Simulation summary

compound	space group	case	method	remark	result
defect chalcopyrite ZnGa₂Te₄	I4̄	Zn vacancy defect	DFT-HSE06	-	trap level Et − Ev (−/2−) 0.63 eV; trap depth Ec − Et (−/2−) 1.17 eV
Sr6CaHf(BO3)6	R-3	F on O's site, site 18f at 0.01 0.26 0.19	DFT-HSE06	further charges may be stable	trap level Et − Ev (+/−) 4.95 eV; trap depth Ec − Et (+/−) 1.51 eV